First-principles data

Crystal; Space group; Functional; Remark; Total spin moment per formula unit [μB]
orthorhombic Pb3Br2Cl4; P212121, #19; r²SCAN+rVV10; -; 0.00
MgBeSi2As4; I-4; HSE06; -; 0.00
tetragonal Sc4Mg; I4/m, #87; r2SCAN; -; 3.0
rhombohedral V2NH; R-3m, #166; r2SCAN; -; 0.00
tetragonal Fe2Co5Si; P4/mmm, #123; r2SCAN; -; 14.41
cubic VReFe4; F-43m, #216; vdW-DF2; another spin order may be lower; 4.59
Ca6In2NF; Fm-3m; r2SCAN; the magnetic order is undecided; 0.59
cubic FePtNiGa; F-43m, #216; PBE; another spin order may be lower; 3.30
tetragonal Mn2ZnP2; P-4m2, #115; r2SCAN; -; 0.00
orthorhombic Co2NiPt; Cmcm, #63; r2SCAN; -; 5.2
AgOF2; C2; r²SCAN+rVV10; -; 0.00
tetragonal KZnHF2; P4/mmm, #123; r2SCAN; -; 0.00
monoclinic CuNiCoFeO4; Pm, #6; r²SCAN+U; the magnetic order is undecided; 3.00
tetragonal Pb2HgTiO5; P4mm, #99; r2SCAN; -; 0.00
monoclinic CePu2I6; C2/m, #12; r²SCAN+rVV10; -; 14.00
TaMnRuAl; F-43m; r2SCAN; other calculations of this phase find no net moment; 1.00